Calculated properties

formula; symmetry; theory; result
tetragonal Au3Se2; P-421m, #113; PET-OMat-S (machine-learned potential); "volume of the conventional unit cell 233.0 Å³; number of formula units Z 2"
D022 VPd3; I4/mmm, #139; PET-OMat-S (machine-learned potential); volume of the conventional unit cell (8 atoms) 116.9 Å³
monoclinic Co3NiCu2; Pm, #6; EAM (force field); "volume of the conventional unit cell 67.82 Å³; number of atoms in the cell 6"
orthorhombic Hg8SeTe7; Pmm2, #25; r2SCAN; "volume of the conventional unit cell 557.1 Å³; number of formula units Z 1; volume per atom 34.82 Å³"